formula & symmetry & theory & remark & p-type doping limit above the VBM [eV] & depth of the n-type pinning level below E$_{C}$ [eV] \\
\hline
tetragonal BaAl$_{2}$Te$_{4}$ (barium aluminum telluride) & P4/nbm & r2SCAN+rVV10 with HSE06 band edges & only lower bounds & 0.06 & -0.12 \\